Computed values

orthorhombic Fe2CoNiB2 [Fmm2, #42] / MACE-MPA-0 (machine-learned potential) / unit cell volume 213.8 Å³ / number of atoms in the cell 24
monoclinic TeSe2 [C2, #5] / r2SCAN+D3 / unit cell volume 174.1 Å³ / number of atoms in the cell 6
tetragonal VMo2SiN2 [P4mm, #99] / r²SCAN / unit cell volume 67.77 Å³ / number of formula units Z 1 / volume per atom 11.30 Å³
CaTiIr2 [P4/mmm] / LDA / unit cell volume 65.01 Å³ / number of atoms in the cell 4
monoclinic AgNCO [P2_1/m, #11] / rVV10 / unit cell volume 120.4 Å³ / number of atoms in the cell 8
monoclinic C8H7Cl4N2O2 [P2_1/m, #11] / LDA / unit cell volume 494.8 Å³ / number of formula units Z 2 / volume per atom 10.76 Å³
orthorhombic CsPbZrF7 [Cmc2_1, #36] / r²SCAN / unit cell volume (Z = 4) 756.8 Å³ / volume per atom 18.92 Å³
monoclinic HfSnPtSe6 [Cm, #8] / r2SCAN+D3(BJ) / unit cell volume (18 atoms) 437.5 Å³ / volume per atom 24.30 Å³
cubic Ba2AuP [Fm-3m, #225] / SOGGA11 / unit cell volume 500.9 Å³ / number of formula units Z 4
Co2GeSi [P21] / MACE-MPA-0 (machine-learned potential) / unit cell volume 92.31 Å³ / number of formula units Z 2 / volume per atom 11.54 Å³
cubic MgAg2In [Fm-3m, #225] / PET-OMAD-S (machine-learned potential) / unit cell volume 293.4 Å³ / number of formula units Z 4 / volume per atom 18.34 Å³
trigonal TaSi2C3 [P3m1, #156] / rev-vdW-DF2 / unit cell volume 66.07 Å³ / number of atoms in the cell 6